Simulation summary

Task: estimate the SCAN+rVV10 result for Cs2RbVOF5 [I4mm].
Answer: net magnetization 0.10 μB/atom

Q: What does r2SCAN with HSE06 band edges give for V_Ba in BaGe₂P₂ [P4₂mc, No. 105] (site 2a at 0 0 0)?
A: The (1-/0) defect level above the top of the valence band is 0.01 eV, the (1-/0) defect level below the bottom of the conduction band is 1.24 eV, the (2-/1-) defect level above the top of the valence band is 0.05 eV and the (2-/1-) defect level below the bottom of the conduction band is 1.20 eV.

Task: estimate the r2SCAN+SOC result for conduction electrons in Ca(HF₂)₂ [Fddd, No. 70].
Answer: Seebeck coefficient at 600 K and a carrier concentration of 1e+18 cm⁻³ -513 uV/K, Seebeck coefficient at 600 K and a carrier concentration of 1e+19 cm⁻³ -317 uV/K and Seebeck coefficient at 600 K and a carrier concentration of 1e+20 cm⁻³ -138 uV/K

Q: What does DFT-HSE06 give for LaAs₂O₄I [P4/mmm, No. 123]?
A: The mean atomic volume is 16.4 A^3/atom.

Task: estimate the r2SCAN+U result for SrNiF₄ [Cmc2₁, No. 36] (remark: not an altermagnet).
Answer: current spin polarization along the optimal direction 0.00 %, maximal altermagnetic spin-splitting energy 0.00 eV and average altermagnetic spin splitting 0.000 eV

Q: What does Boltzmann equation in r2SCAN+rVV10 give for ZnMnGa₄Se₈ [P-4, No. 81]?
A: The relative coherence contribution to the lattice thermal conductivity at 300 K (BTE, r2SCAN) is 1.00 % and the mean relative phonon linewidth at 300 K (BTE, r2SCAN) is 0.80 %.

Task: estimate the r2SCAN+SOC result for Cs3TeO4Cl [P-43m].
Answer: spin-orbit-induced spin splitting in the valence band 1 meV and CB spin splitting 0.00 meV

Q: What does DFT-r2SCAN give for Sr₂La₂MgRuO₈ [P4/mmm, No. 123]?
A: The net magnetization is 0.01 μB/atom.